Calculated properties

Calculations on FeIn3O6 (space group P-6m2, No. 187) with r2SCAN+U yield a unit cell volume of 126.5 Å³, a number of atoms in the cell of 10 and a volume per atom of 12.65 Å³.
With DFT (r2SCAN), we obtain for BaRhIrP2 (space group P3_121, No. 152) a unit cell volume of 295.1 Å³ and a number of formula units Z of 3.